Computed values

Sb2Al2P3As (P3m1) | DFT (PBEsol) | lowest optical phonon at the zone centre (negative if imaginary): -42.73 cm⁻¹
TaNbP2 (P-6m2) | MACE-MPA-0 (machine-learned potential) | lowest optical phonon at the zone centre (negative if imaginary): 109.4 cm⁻¹
cubic lanthanum aluminate (Pm-3m, no. 221), (001) plane strained biaxially by +2.4%, remaining dimensions unchanged | DFT (PBE) | lowest optical phonon at the zone centre (negative if imaginary): 110.6 cm⁻¹
CsCl-type MgAu, under uniaxial strain of -2.4% in the [001] direction, other dimensions fixed | EAM (force field) | lowest optical phonon at the zone centre (negative if imaginary): 262.2 cm⁻¹
RuPt2Ni (P4/mmm, no. 123), [110] axis strained uniaxially by -1.2% | PET-OMAD-S (machine-learned potential) | lowest optical phonon at the zone centre (negative if imaginary): 107.8 cm⁻¹
hexagonal gallium nitride | DFT (PBEsol) | lowest optical phonon at the zone centre (negative if imaginary): 137.9 cm⁻¹ | mean lattice thermal conductivity at 300 K: 222.2 W/(m K) | lattice thermal conductivity across the c axis at 300 K: 225.6 W/(m K) | lattice thermal conductivity along the c axis at 300 K: 215.5 W/(m K) | mean lattice thermal conductivity at 300 K with a single isotope of each element: 300.3 W/(m K) [measured: thermal conductivity = 2.2 W/(cm K) (n-type), thermal conductivity = 2 W/(cm K) (single crystal, 1e+18 carriers per cm³, in the basal plane, 298 K, n-type, laser flash), thermal conductivity = 225 W/(m K) (wurtzite, along c, low defect density, natural isotopes)]
VTa3N4 (P-6m2) | DFT (PBEsol) | lowest optical phonon at the zone centre (negative if imaginary): 106.6 cm⁻¹
ZrSi2N3 (P-3m1, no. 164) | DFT (PBEsol) | lowest optical phonon at the zone centre (negative if imaginary): 114.7 cm⁻¹